compound & symmetry & functional & harmonic heat capacity C$_{V}$ at 298 K (r2SCAN) [J/(mol K)] \\
\hline
CuRb$_{2}$Se$_{2}$TaTe$_{2}$ & Fdd2 & r2SCAN+rVV10, harmonic, at constant volume & 192.8 \\
MgAl28O42 & P3 & r2SCAN, harmonic, at constant volume & 1129 \\
In$_{2}$OY$_{4}$ & I4/mmm & r2SCAN, harmonic, at constant volume & 165.2 \\
Yb3PbO & Pm-3m & r2SCAN, harmonic, at constant volume & 119.0 \\